[r2SCAN+rVV10] SrCeBr6 (C2/c): calculated band gap of the monolayer = 1.61 eV, calculated minimum vertical band gap of the free-standing layer = 1.61 eV
[r2SCAN+rVV10] SrRh (R-3m, #166): calculated band gap of the monolayer = 0.00 eV